Task: estimate the r2SCAN+rVV10 with HSE06 band edges result for interstitial H in Na4HgP2 (R-3m) (in the growth that favours it most).
Answer: charge-state +1 formation energy (EF at the VB maximum) 0.34 eV and charge-state -1 formation energy (EF at the VB maximum) 2.47 eV